- Pt3TlAs(001) slab (P4mm): r²SCAN adsorption energy of OH calculated with the r²SCAN functional 0.58 eV, adsorption energy of OOH calculated with the r²SCAN functional 3.86 eV, r2SCAN adsorption energy difference (OH minus OOH) -3.281 eV